Simulation summary

r²SCAN with HSE06's shift predicts that amorphous In0.87Hf0.13O1.57 (remark: a learned potential made the glass) has a refractive index at 633 nm of 2.115.
r²SCAN with HSE06's shift predicts that amorphous C86B8H6 at 3.199 g/cm³ (remark: a learned potential made the glass; this method failed a lab check: refractive index) has a refractive index at 633 nm of 2.738.
r²SCAN with HSE06's shift predicts that amorphous Zn0.28In0.25Sn0.25Hf0.22O1.59 (remark: a learned potential made the glass) has a refractive index at 633 nm of 2.055.
r²SCAN with HSE06's shift gives amorphous Zn0.29In0.27Ge0.23Sn0.21O1.58 (remark: a learned potential made the glass) a refractive index at 633 nm of 2.004.
r²SCAN with HSE06's shift gives amorphous Ga61Sn29Ge10 oxide (remark: a learned potential made the glass) a refractive index at 633 nm of 1.946.
r²SCAN with HSE06's shift gives amorphous Si–B–C–N (20 at.% Si, 35 at.% B, 30 at.% C and 15 at.% N, 2.971 g/cc) (remark: a learned potential made the glass; this method failed a lab check: refractive index) a refractive index at 633 nm of 2.875.
r²SCAN with HSE06's shift gives amorphous In40Ga32Zn28 oxide (remark: a learned potential made the glass) a refractive index at 633 nm of 2.048.